DFT results

[r2SCAN meta-GGA] Hf₄Ta₃WSi₄ (#121): unit cell volume (Z = 2) = 418.3 Å³
[SevenNet-0+D3(BJ) (machine-learned potential)] 2H-WSSe: unit cell volume (Z = 2) = 111.2 Å³, volume per atom = 18.53 Å³
[PET-OMat-S (machine-learned potential)] GeSi₇ (#8): unit cell volume (16 atoms) = 332.3 Å³, volume per atom = 20.77 Å³
[WC] Ba₂Sr₃Pd (#12): unit cell volume (Z = 2) = 522.5 Å³